trigonal LuAlSi2 (P-3m1, trigonal) | SevenNet-l3i5 (machine-learned potential) | cell volume: 153.5 Å³ | number of atoms in the cell: 8
hexagonal TiAuAl (P63/mmc, hexagonal) | DFT (r2SCAN) | cell volume (6 atoms): 98.16 Å³ | volume per atom: 16.36 Å³
rhombohedral Cs8AuTl3In5Ga3 (R3c, rhombohedral) | r2SCAN+rVV10 | cell volume (hexagonal axes): 4886 Å³ | number of formula units Z: 6
ZnTe (F-43m) | DFT-PBE | cell volume (8 atoms): 238.4 Å³ | volume per atom: 29.80 Å³
trigonal SnY4S7 (P-3m1, trigonal) | r2SCAN+rVV10 | cell volume (12 atoms): 302.9 Å³
hexagonal LuPt5 (P6/mmm, hexagonal) | DFT-PBEsol | cell volume (Z = 1): 105.2 Å³
Ni3InSnSe2 (R-3m) | DFT-PBEsol | cell volume (hexagonal axes, Z = 3): 347.8 Å³
orthorhombic Li8SnGeO8 (Amm2, orthorhombic) | PET-MAD-S 1.6 (machine-learned potential) | cell volume: 360.4 Å³ | number of atoms in the cell: 36
LiPbYCl6 (P-31c) | r2SCAN+rVV10 | cell volume: 475.7 Å³ | number of formula units Z: 2 | volume per atom: 26.43 Å³
tetragonal NbV5In2 (I4/mmm, tetragonal) | DFT-PBEsol | cell volume (16 atoms): 247.5 Å³
monoclinic Ga2Al2AsSb3 (Cm, monoclinic) | hybrid DFT (HSE06) | cell volume: 439.5 Å³ | number of formula units Z: 2 | volume per atom: 27.47 Å³
tetragonal YSnS (P4/nmm, tetragonal) | DFT (r2SCAN) | cell volume: 142.8 Å³ | number of atoms in the cell: 6
trigonal Ti3Mo2Cu5 (P3m1, trigonal) | DFT-PBEsol | cell volume: 138.2 Å³ | number of formula units Z: 1 | volume per atom: 13.82 Å³
tetragonal Ba5Zn2ON4 (I4/mmm, tetragonal) | DFT (r2SCAN) | cell volume (24 atoms): 534.2 Å³
triclinic La2CuMnO6 (P-1, triclinic) | r2SCAN+rVV10 | cell volume (Z = 2): 232.2 Å³
monoclinic CsSbBr4 (P21/c, monoclinic) | r2SCAN+rVV10 | cell volume (Z = 4): 896.2 Å³
orthorhombic MgCd2S2Se (Imm2, orthorhombic) | DFT (r2SCAN) | cell volume (Z = 2): 307.1 Å³ | volume per atom: 25.59 Å³
trigonal Ga3AlAs4 (P3m1, trigonal) | GFN1-xTB (tight binding) | cell volume: 187.3 Å³ | number of formula units Z: 1
orthorhombic LiLaNp2O8 (Cmmm, orthorhombic) | r2SCAN+U | cell volume (24 atoms): 353.5 Å³
monoclinic CoBiTe (P2/m, monoclinic) | DFT-PBE | cell volume (6 atoms): 136.4 Å³
rock-salt lutetium monotelluride | DFT-PBEsol | cell volume: 210.7 Å³ | number of formula units Z: 4
monoclinic CrPSe3 (C2/m, monoclinic) | r2SCAN+rVV10 | cell volume: 880.8 Å³ | number of formula units Z: 8 | volume per atom: 22.02 Å³
tetragonal Sc2Rh5ZnB2 (P4/mbm, tetragonal) | r2SCAN+rVV10 | cell volume (Z = 2): 259.2 Å³
Al5P4Sb (R3m) | PET-MAD-S 1.6 (machine-learned potential) | cell volume (hexagonal axes): 663.4 Å³ | number of atoms in the cell: 30
hexagonal LiCuSb (P63mc, hexagonal) | DFT-PBEsol | cell volume (Z = 2): 104.5 Å³
Hf3IrSi4 (Pm) | PET-OMat-S (machine-learned potential) | cell volume (Z = 1): 130.6 Å³
tetragonal vanadium(V) fluoride (P4/n, tetragonal) | optB88-vdW | cell volume: 158.1 Å³ | number of formula units Z: 2
hexagonal Ag3Zn (P63/mmc, hexagonal) | DFT-PBEsol | cell volume (8 atoms): 127.6 Å³
MnFe7Pd6Ni2 (C2) | DFT (r2SCAN) | cell volume: 424.1 Å³ | number of formula units Z: 2
Ga2Mo3O12 (Ia-3d) | r2SCAN+U | cell volume (Z = 8): 2003 Å³ | volume per atom: 14.73 Å³
triclinic Cu4Zn2Si2Te7Se (P1, triclinic) | DFT (r2SCAN) | cell volume: 414.4 Å³ | number of formula units Z: 1
orthorhombic YPtCu (Imm2, orthorhombic) | r2SCAN+rVV10 | cell volume (Z = 4): 222.0 Å³